We ran DFT-HSE06 on Ga on Mg's site next to Li on Mg's site in MgO (Fm-3m) and found that its charge-state transition level (+/0) referenced to the VBM is 0.04 eV, its charge-state transition level (+/0) under the CBM is 6.50 eV, its charge-state transition level (0/2−) referenced to the VBM is 6.10 eV and its charge-state transition level (0/2−) under the CBM is 0.44 eV.